At the r²SCAN level, Ga4GeSb2Se (I-42m) shows a unit cell volume of 421.3 Å³ and a number of atoms in the cell of 16.
According to r²SCAN, LiLuNiGe (No. 216) has a unit cell volume (16 atoms) of 233.9 Å³.